Simulation summary

compound; space group; method; energy above the hull (EAH) [meV per atom]; cohesion energy [eV atom⁻¹]; electronic density of states at the Fermi level N(EF) [per eV per atom]; unrenormalized Sommerfeld coefficient γ0 [mJ/(mol K²)]; volumetric mass density [g/cm3]; DFT+SOC formation energy [eV atom⁻¹]
HgAg4Cl8; P-1, triclinic; r2SCAN+rVV10; 45; 2.48; 0.40; 12.3; 4.76; -0.639